Computed values

| Formula | Symmetry | System | Functional | Remark | Result |
|---|---|---|---|---|---|
| NaCa3RhO6 | R-3c, rhombohedral | - | DFT (r2SCAN) | - | electron DOS mass mde 10 m0; effective DOS Nc (T = 300 K) 8.2e+20 cm⁻³; energy distance to the next-lowest conduction band with the same spin orientation 0.00 eV; valence-band hole effective mass 3.3 m0; density-of-states mass md* for holes 9.8 m0; valence-band effective DOS at 300 K 7.7e+20 cm⁻³ |
| Ca5Pb4Al | P4/mmm, tetragonal | - | DFT (LDA) | - | density of states within about 0.2 eV of the Fermi energy 0.372 states/eV per atom |
| Ti3In | I4/mmm, tetragonal | - | DFT (r2SCAN) | - | net magnetization 0.00 μB per atom |
| Ra2Ag5AmS6 | C2/m | - | DFT (r2SCAN) | - | electronic density of states N(EF) with SO coupling 0.17 per eV per atom |
| Li2S·5H2O | Cmcm, orthorhombic | - | r²SCAN+rVV10 | - | energy above the hull (EAH) 0.0 meV atom⁻¹; cohesive energy of the solid 3.60 eV per atom; density ρ 1.57 g cm⁻³ |
| Fm-3m SrS(100) on F-43m InP(110), fit 2 | - | - | r²SCAN+rVV10 with HSE06 band edges | - | valence band step from InP to SrS -0.472 eV; conduction band step from InP to SrS 1.56 eV |
| TmCoGe | Pnma, orthorhombic | - | DFT (r2SCAN) | 4f moments left out | largest atomic magnetic moment 1.17 μ_B; saturation magnetization 0.00 T; magnitude of the spin polarization at the Fermi level 0.00 %; energy gain of the FM state over the most stable alternative spin configuration -62 meV per magnetic atom |
| BaPd4As6 | C2/c, monoclinic | - | DFT (r2SCAN) | - | arsenic 4p occupation number per atom 3.5; band center ε_4p − EF of occupied As states -3.43 eV |
| NiMnO2F2 | P2/c, monoclinic | at 600 K | r²SCAN+U | - | frequency at 50% cumulative lattice thermal conductivity for 100 nm grains 118 1/cm; frequency at 90% cumulative lattice thermal conductivity for 100 nm grains 289 1/cm |
| SiGe8C | R3m, rhombohedral | - | DFT (PBEsol) | - | lowest zone-centre optic mode frequency (negative when imaginary) 48.29 1/cm |
| cubic cesium trichlorostannate | Pm-3m, cubic | electrons | HSE06+SOC | - | highest power factor normalised by the relaxation time at 300 K with a Seebeck coefficient of magnitude no less than 100 microvolts per K 1.5 ×10¹⁰ W/(m K² s); highest power factor normalised by the relaxation time at 600 K with a Seebeck coefficient of magnitude no less than 100 microvolts per K 7.3 ×10¹⁰ W/(m K² s) |
| GdPtSn | P-62m, hexagonal | - | DFT (r2SCAN) | - | electronic density of states at the Fermi level N(EF) 0.29 per eV per atom |